Compound & Symmetry & System & Method & Remark & Result \\
\hline
BaO & P63/mmc & electrons & r2SCAN with spin–orbit coupling & - & Seebeck coefficient at 600 K (doping 1e+18 per cm³) -496 μV/K; Seebeck coefficient at 600 K (doping 1e+19 per cm³) -303 μV/K; Seebeck coefficient at 600 K (doping 1e+20 per cm³) -152 μV/K; Seebeck coefficient at 600 K (doping 1e+21 per cm³) -70 μV/K \\
HfZr2Se6 & P-3m1 & holes & r2SCAN with spin–orbit coupling & The undoped crystal's own electrons and holes change the coefficient by 10 μV/K or more up to 10¹⁸ per cm³ at 600 K and up to 10¹⁹ at 900 K, and the second set's often at heavier doping and lower temperature too. Those values hang on the gap, and on giving electrons and holes the same relaxation time. r2SCAN usually makes a gap too narrow. HSE06 gives these bands a gap of 0.82 eV & Seebeck coefficient at 600 K (doping 1e+18 per cm³) 284 μV/K; Seebeck coefficient at 600 K (doping 1e+19 per cm³) 382 μV/K; Seebeck coefficient at 600 K (doping 1e+20 per cm³) 203 μV/K \\
B1 lead monotelluride & - & holes & HSE06 with spin–orbit coupling & - & Seebeck coefficient at 600 K (doping 1e+18 per cm³) 79 μV/K; Seebeck coefficient at 600 K (doping 1e+19 per cm³) 316 μV/K; Seebeck coefficient at 600 K (doping 1e+20 per cm³) 221 μV/K; Seebeck coefficient at 600 K (doping 1e+21 per cm³) 96 μV/K \\
Mg$_{3}$Nb$_{2}$O$_{8}$ & Cmce, no. 64 & holes & HSE06 with spin–orbit coupling & - & Seebeck coefficient at 600 K (doping 1e+18 per cm³) 790 μV/K; Seebeck coefficient at 600 K (doping 1e+19 per cm³) 592 μV/K; Seebeck coefficient at 600 K (doping 1e+20 per cm³) 394 μV/K; Seebeck coefficient at 600 K (doping 1e+21 per cm³) 196 μV/K \\
Ba$_{2}$Cd$_{2}$As$_{3}$ & C2/m, no. 12 & holes & HSE06 with spin–orbit coupling & - & Seebeck coefficient at 600 K (doping 1e+18 per cm³) 530 μV/K; Seebeck coefficient at 600 K (doping 1e+19 per cm³) 345 μV/K; Seebeck coefficient at 600 K (doping 1e+20 per cm³) 150 μV/K; Seebeck coefficient at 600 K (doping 1e+21 per cm³) 13 μV/K \\
bismuth orthoniobate & Cmc2$_{1}$, no. 36 & holes & HSE06 with spin–orbit coupling & - & Seebeck coefficient at 600 K (doping 1e+18 per cm³) 809 μV/K; Seebeck coefficient at 600 K (doping 1e+19 per cm³) 611 μV/K; Seebeck coefficient at 600 K (doping 1e+20 per cm³) 414 μV/K; Seebeck coefficient at 600 K (doping 1e+21 per cm³) 225 μV/K \\
Ca$_{2}$Ag$_{3}$TaO$_{6}$ & C2/m, no. 12 & holes & r2SCAN with spin–orbit coupling & - & Seebeck coefficient at 600 K (doping 1e+18 per cm³) 842 μV/K; Seebeck coefficient at 600 K (doping 1e+19 per cm³) 644 μV/K; Seebeck coefficient at 600 K (doping 1e+20 per cm³) 445 μV/K; Seebeck coefficient at 600 K (doping 1e+21 per cm³) 246 μV/K \\
caesium silver indium chloride double perovskite & - & holes & HSE06 with spin–orbit coupling & - & Seebeck coefficient at 600 K (doping 1e+18 per cm³) 706 μV/K; Seebeck coefficient at 600 K (doping 1e+19 per cm³) 507 μV/K; Seebeck coefficient at 600 K (doping 1e+20 per cm³) 309 μV/K; Seebeck coefficient at 600 K (doping 1e+21 per cm³) 113 μV/K \\
LiLa4AuO8 & Cmmm & holes & r2SCAN with spin–orbit coupling & - & Seebeck coefficient at 600 K (doping 1e+18 per cm³) 768 μV/K; Seebeck coefficient at 600 K (doping 1e+19 per cm³) 570 μV/K; Seebeck coefficient at 600 K (doping 1e+20 per cm³) 371 μV/K; Seebeck coefficient at 600 K (doping 1e+21 per cm³) 175 μV/K \\
YCu3S3 & P-31m & holes & HSE06 with spin–orbit coupling & - & Seebeck coefficient at 600 K (doping 1e+18 per cm³) 617 μV/K; Seebeck coefficient at 600 K (doping 1e+19 per cm³) 420 μV/K; Seebeck coefficient at 600 K (doping 1e+20 per cm³) 237 μV/K; Seebeck coefficient at 600 K (doping 1e+21 per cm³) 108 μV/K \\
SrSn$_{2}$F$_{6}$ & C2/c, no. 15 & holes & HSE06 with spin–orbit coupling & - & Seebeck coefficient at 600 K (doping 1e+18 per cm³) 752 μV/K; Seebeck coefficient at 600 K (doping 1e+19 per cm³) 554 μV/K; Seebeck coefficient at 600 K (doping 1e+20 per cm³) 355 μV/K; Seebeck coefficient at 600 K (doping 1e+21 per cm³) 155 μV/K \\
Zn$_{2}$AlAsO$_{6}$ & C2/c, no. 15 & holes & r2SCAN with spin–orbit coupling & - & Seebeck coefficient at 600 K (doping 1e+18 per cm³) 822 μV/K; Seebeck coefficient at 600 K (doping 1e+19 per cm³) 623 μV/K; Seebeck coefficient at 600 K (doping 1e+20 per cm³) 425 μV/K; Seebeck coefficient at 600 K (doping 1e+21 per cm³) 225 μV/K \\